| Crystal | Symmetry | Theory | Result |
|---|---|---|---|
| AuNiAgIn | F222 | HSE06 | unit cell volume 263.6 Å³; number of formula units Z 4; volume per atom 16.47 Å³ |
| NbWC2 | P-6m2, hexagonal | PBEsol | unit cell volume 49.42 Å³; number of formula units Z 1 |
| Li12Mo5PoO24 | P1, triclinic | HSE06 | unit cell volume (Z = 1) 575.8 Å³ |
| ordered Sc0.6Al0.4N | Immm, orthorhombic | PBEsol | volume of the unit cell (20 atoms) 201.9 Å³ |
| Li7Zn | Fm-3m | MS0 | volume of the unit cell (Z = 4) 556.4 Å³; volume per atom 17.39 Å³ |
| Sr3AlO | Pm-3m | MACE-MPA-0 (machine-learned potential) | unit cell volume 138.4 Å³; number of atoms in the cell 5; volume per atom 27.67 Å³ |
| D019 Fe3Ga | P63/mmc, hexagonal | r2SCAN | unit cell volume 97.38 Å³; number of formula units Z 2 |
| PbSnSeTe | R3m, rhombohedral | PBEsol | conventional cell volume (hexagonal axes, 12 atoms) 356.4 Å³ |
| beta-UCdO4 | - | BEEF-vdW | cell volume 180.0 Å³; number of formula units Z 2; volume per atom 15.00 Å³ |
| W2SSe3 | C2/m, monoclinic | PET-MAD-S 1.6+D3(BJ) (machine-learned potential) | unit cell volume 482.3 Å³; number of formula units Z 4 |
| HfZrGe2O8 | P-42m, tetragonal | SevenNet-l3i5 (machine-learned potential) | unit cell volume (12 atoms) 132.0 Å³ |
| Zn2AsN3 | Cmc21, orthorhombic | r2SCAN | cell volume (24 atoms) 275.5 Å³; volume per atom 11.48 Å³ |